DFT results

PET-MAD-S 1.6 (machine-learned potential) predicts that Mo2RhCo (Pmmm) (+1.2% uniaxial strain along [001]) has a min. optical phonon freq. at Γ (imag. as negative) of 114.9 1/cm.